tetragonal Ni₂CoFe (P4/mmm) by EAM (force field) => elastic modulus C44 109.9 GPa, maximum zone-centre vibrational frequency of the computational cell 311.1 cm⁻¹, ν_H 0.325
rhombohedral AuBa₂O₂Cl (R3̄m) by DFT-r2SCAN => theoretical band gap 2.63 eV
trigonal Al₈LaSc₃ (P3m1) by HISS => density of states N(E) averaged over approximately E_F ± 0.4 eV 0.454 states/eV per atom
orthorhombic CuRh₄Hf₃ (Pmmm) by DFT-r2SCAN (remark: metallic, and in good metals electrons carry most of the heat) => Pugh ratio (K/G) 2.64, longitudinal elastic wave velocity (v_l) 4.78 km s⁻¹, v_t 2.40 km s⁻¹, average elastic wave velocity v_m 2.69 km s⁻¹, Debye temperature θ_D 318 K, minimum phonon thermal conductivity 0.84 W/(m K)
baddeleyite-type hafnia, C–Lu complex (C_{O}–Lu_{Hf}) by DFT-r2SCAN (remark: the host may rearrange around C_O–Lu_Hf(+5); C_O–Lu_Hf(+5) may not be converged; the host may rearrange around C_O(+6); C_O(+6) may not be converged) => pair binding energy (energy cost of separating the pair) for (C_{O}–Lu_{Hf})⁺⁵ from C_{O}⁺⁶ + Lu_{Hf}⁻¹ 1.48 eV
rhombohedral Al₂S₃ (aluminium sulfide) (R3̄c) by derived from r²SCAN and from the RPA on formation and cohesion (on r²SCAN's orbitals) => RPA correction to the DFT formation energy -0.12 eV per atom
InGaS3 (Cmc21) by r²SCAN+D3(BJ) => lowest zone-centre optic mode frequency (negative when imaginary) 42.87 cm⁻¹
tetragonal TaZrN (P4/nmm) by DFT-HSE06 => theoretical band gap 0.00 eV